Computed values

formula	space group	method	result
orthorhombic Ni5Pd	Cmmm	PET-OMat-S (machine-learned potential)	unit cell volume (Z = 2) 139.1 Å³
cubic Ga8AsN7	Fm-3m	r2SCAN	unit cell volume (Z = 4) 680.3 Å³
trigonal ScCsSe2	P-3m1	PET-OMAD-S (machine-learned potential)	unit cell volume 113.0 Å³; number of atoms in the cell 4
trigonal Al2CoLi3	P-3m1	PBE	unit cell volume 82.80 Å³; number of formula units Z 1
trigonal B3Sb2As	P3m1	LDA	unit cell volume 96.29 Å³; number of formula units Z 1; volume per atom 16.05 Å³
triclinic Hg2CdMg3Se2Te4	P1	r²SCAN+D3(BJ)	unit cell volume (12 atoms) 377.8 Å³
InBiS4	P2/c	PBEsol	unit cell volume (Z = 2) 290.0 Å³
cubic BeAu	Pm-3m	PBEsol	unit cell volume 25.41 Å³; number of formula units Z 1
TiMnAu6	C2/m	PBEsol	unit cell volume 263.0 Å³; number of formula units Z 2
TlAsO3	R-3	r2SCAN	unit cell volume (hexagonal axes) 504.9 Å³; number of formula units Z 6
orthorhombic TaPb2ScO6	Pmm2	PBE	unit cell volume 141.9 Å³; number of atoms in the cell 10; volume per atom 14.19 Å³
rhombohedral ordered Hf0.5Ti0.5O2	R-3m	PBEsol	unit cell volume (hexagonal axes, 36 atoms) 354.6 Å³; volume per atom 9.850 Å³
rhombohedral Nb3HfO6	R-3	r2SCAN	unit cell volume (hexagonal axes) 833.8 Å³; number of atoms in the cell 60; volume per atom 13.90 Å³
WSi2As2P2	R3m	r²SCAN+rVV10	unit cell volume (hexagonal axes) 417.1 Å³; number of formula units Z 3
Zr2Mo2CN3	Cmmm	MS-B86bl	unit cell volume 181.3 Å³; number of atoms in the cell 16
orthorhombic Ga4Pt5Y2	Pnnm	r2SCAN	unit cell volume (22 atoms) 406.1 Å³